Simulation summary

KCu2NbSe4 (Ama2), V_Cu, 4b (0.25 0.39 0.25), allowed μ_i giving the lowest defect E_form
functional: r2SCAN+rVV10 with HSE06 band edges
energy of formation for net charge 0 with the electron chemical potential at the VBM: 1.12 eV
energy of formation for net charge -1 with the electron chemical potential at the VBM: 1.25 eV